{"compound": "Cd2Zn3InGa4As5S5", "space_group": "Pm", "method": "r2SCAN", "unit cell volume (20 atoms) [Å³]": 455.4}
{"compound": "Ga15PbSnSb15", "space_group": "R3m", "method": "r²SCAN+rVV10", "unit cell volume (hexagonal axes) [Å³]": 2788, "number of atoms in the cell": 96, "volume per atom [Å³]": 29.04}
{"compound": "Ba2SrNa", "space_group": "F-43m", "method": "HISS+SOC", "unit cell volume [Å³]": 957.1, "number of atoms in the cell": 16, "volume per atom [Å³]": 59.82}
{"compound": "C7H10CoN2O11", "space_group": "P-1", "method": "r²SCAN+U+rVV10", "unit cell volume (62 atoms) [Å³]": 561.1}
{"compound": "FrPt2S3", "space_group": "R-3m", "method": "r²SCAN+rVV10", "unit cell volume (hexagonal axes) [Å³]": 931.0, "number of formula units Z": 6}
{"compound": "Sb2Te3 (antimony tritelluride)", "space_group": "Fdd2", "method": "PBEsol", "unit cell volume (Z = 8) [Å³]": 1278, "volume per atom [Å³]": 31.95}
{"compound": "Cu2TaNbO6", "space_group": "R3", "method": "RPBE", "unit cell volume (hexagonal axes) [Å³]": 348.9, "number of formula units Z": 3}
{"compound": "MgTi2Pd3", "space_group": "P4/mmm", "method": "EAM (force field)", "remark": "doubtful: it relaxed to a cell whose proportions differ from the given one's by over 8%", "unit cell volume [Å³]": 102.8, "number of atoms in the cell": 6}
{"compound": "SrAg2InGa", "space_group": "Imm2", "method": "PET-OMat-S (machine-learned potential)", "unit cell volume (10 atoms) [Å³]": 242.7}
{"compound": "Sr5Bi2SnO12", "space_group": "P21/c", "method": "r2SCAN", "unit cell volume (40 atoms) [Å³]": 594.0, "volume per atom [Å³]": 14.85}
{"compound": "Cd2SeTe", "space_group": "P-4m2", "method": "bond-order (force field)", "unit cell volume [Å³]": 122.5, "number of atoms in the cell": 4, "volume per atom [Å³]": 30.63}
{"compound": "Ba4Hf3O10", "space_group": "I4/mmm", "method": "PBE", "unit cell volume [Å³]": 536.2, "number of formula units Z": 2, "volume per atom [Å³]": 15.77}
{"compound": "Ti2AuZnSb3", "space_group": "Cm", "method": "r²SCAN+rVV10", "unit cell volume (Z = 8) [Å³]": 1124}
{"compound": "Ba2Ag3Ga", "space_group": "Pmm2", "method": "HSE06", "unit cell volume (Z = 1) [Å³]": 180.4}
{"compound": "Sc6Bi5Te", "space_group": "P-62m", "method": "r2SCAN", "unit cell volume [Å³]": 328.4, "number of atoms in the cell": 12, "volume per atom [Å³]": 27.37}
{"compound": "Pd4Pt4Zn3", "space_group": "Cm", "method": "PBEsol", "unit cell volume [Å³]": 316.7, "number of formula units Z": 2, "volume per atom [Å³]": 14.40}